Simulation summary

Within r²SCAN, rhombohedral Hg3 S2 Se1 (space group R3m, rhombohedral) is found to have a volume of the unit cell (hexagonal axes) of 489.5 Å³, a number of atoms in the cell of 18 and a volume per atom of 27.19 Å³.
orthorhombic Ag1 Ba2 Cu1 La2 O8 (space group Amm2, orthorhombic) was studied in GGA-PBEsol, where its volume of the unit cell equals 403.3 Å³, its number of atoms in the cell equals 28 and its volume per atom equals 14.40 Å³.
Within r2SCAN+rVV10, Ag2In2TeS3 (space group C2) is found to have a unit cell volume (16 atoms) of 419.7 Å³ and a volume per atom of 26.23 Å³.
Within SOGGA, tetragonal Hf2 Pd12 Sc1 Ti1 (space group I4/mmm, tetragonal) is found to have a cell volume (Z = 2) of 479.4 Å³.
Zn2SSe (space group P3m1) was studied in GGA-PBE, where its unit cell volume equals 87.15 Å³ and its number of formula units Z equals 1.
Within r²SCAN, tetragonal Ge3 Li4 Sr1 (space group P4/mmm, tetragonal) is found to have a unit cell volume (Z = 1) of 168.0 Å³.
Within GGA-PBE, rhombohedral B2 N2 Ti3 (space group R-3m, rhombohedral) is found to have a cell volume V (hexagonal axes) of 192.2 Å³ and a number of formula units Z of 3.
cubic Ag1 F6 Rb2 Ru1 (space group Fm-3m, cubic) was studied in MACE-MPA-0 (machine-learned potential), where its cell volume V equals 701.4 Å³, its number of atoms in the cell equals 40 and its volume per atom equals 17.53 Å³.